Ge23 Nb49 (Pm, #6) / r2SCAN meta-GGA / unit-cell volume: 1239 Å³ / number of formula units Z: 1
Ba4 Cl1 H1 N2 (R3̄m, #166) / vdW-DF3-opt2 / volume of the unit cell (hexagonal axes, Z = 3): 612.5 Å³ / volume per atom: 25.52 Å³